| compound | space group | system | functional | remark | result | lab value |
|---|---|---|---|---|---|---|
| Rb3Np2PuSe6 | C2/m | - | r2SCAN+rVV10 | - | site-resolved magnetic moment (Np) 3.74 μB; site-resolved magnetic moment (Pu) 4.88 μB | - |
| NbNiB | Cmcm | (010) surface, ending in Ni over Nb | r2SCAN | - | Δz of surface Ni (positive away from the slab center) -0.05 Å | - |
| LiEu$_{2}$(CN$_{2}$)I$_{3}$ | Fd$\bar{3}$m | - | r2SCAN | without LO-TO splitting | maximum zone-center phonon frequency (no LO-TO splitting) 2072 cm^-1 | - |
| anti-Ruddlesden-Popper Ca$_{4}$Sb$_{2}$O | - | antisite antimony on the oxygen sublattice | r2SCAN+rVV10 with HSE06 band edges | further charges may be stable | no. of unpaired e⁻ (charge +3) 0.00; no. of unpaired e⁻ (charge +2) 1; no. of unpaired e⁻ (charge -1) 0.00 | - |
| 4Hb-TaSe$_{2}$ | - | - | r2SCAN+rVV10 | - | shear modulus μ 30.3 GPa; E 74.4 GPa; Poisson's ratio ν 0.23; mass density 8.51 g/cm3; bulk modulus 35.5 GPa; universal anisotropy index A^U 3.5 | TaSe2 (2H, P63/mmc): density 8.66 g/cm³; TaSe2 (phase not stated): bulk modulus 44 GPa |
| K$_{2}$CaIBr$_{3}$ | Cm | +3% axial strain in the [010] direction | PBEsol+D3(BJ) | - | calculated bandgap 3.5 eV | - |
| beta-GeS$_{2}$ | - | substitutional fluorine impurity at the sulfur site, at (0.22, 0.04, 0.38), Wyckoff 4e, for the growth condition that minimizes the defect's E$_{f}$ | r2SCAN+rVV10 with HSE06 band edges | further charges may be stable | energy of defect formation with the Fermi level at the gap centre 1.21 eV | - |
| W3VMn8 | P3m1 | - | PBEsol | - | mean density of states in a window of roughly ±0.4 eV centred on E$_{F}$ 1.342 states/eV per atom | - |
| W$_{3}$Ta | Pmm2 | - | PBEsol | - | lowest zone-center optical phonon frequency (negative if imaginary) 99.06 cm^-1; electron-phonon mass enhancement parameter λ 0.580; electronic MFP λ$_{e}$ (T = 300 K) 3.948 nm | - |
| Ca$_{2}$Ni$_{3}$PtSb$_{4}$ | P$\bar{4}$m2 | - | r2SCAN | - | product of resistivity and electron mean free path along the least favourable axis 22.4 ×10⁻¹⁶ Ω m² | - |
| brownmillerite Sr$_{2}$ScGaO$_{5}$ | - | - | r2SCAN | signs depend on the cell's orientation | e$_{15}$ -0.43 C m⁻²; e$_{24}$ -0.12 C m⁻²; e$_{31}$ -0.91 C m⁻²; e$_{32}$ -0.46 C m⁻²; e$_{33}$ 0.29 C m⁻² | - |
| MgHg$_{2}$Te$_{3}$ | I$\bar{4}$m2 | - | r2SCAN | - | directionally averaged hole effective mass (harmonic mean) 0.134 m₀ | - |
| KU2Se6 | Immm | (011) surface, ending in Se over U | r2SCAN+rVV10 | - | Δz of surface Se (positive away from the slab center) -0.14 Å | - |
| Ta$_{3}$VMn$_{2}$ | P4/mmm | - | r2SCAN | - | V/N 15 Å3/atom | - |
| Li2Tl2NiF6 | R-3m | - | r2SCAN+U | - | antiferromagnetic ordering temperature 0.67 K; molecular-field ordering temperature 1.1 K; Weiss constant θ -2.1 K; magnon bandwidth W 0.42 meV; maximum magnon velocity 0.34 km/s; magnon velocity (minimum) 0.07 km/s | - |
| Au$_{2}$CuAl | P4/mmm | - | r2SCAN | - | average interband dielectric loss factor ε″ over the 800–2500 nm band 15 | - |